DFT results

| formula | symmetry | theory | result |
|---|---|---|---|
| B2 sodium iodide | - | DFT-LDA | volume of the unit cell 60.02 Å³; number of formula units Z 1; volume per atom 30.01 Å³ |
| monoclinic Sn4PbSiN2 | P2/m | r²SCAN | unit cell volume 159.7 Å³; number of formula units Z 1 |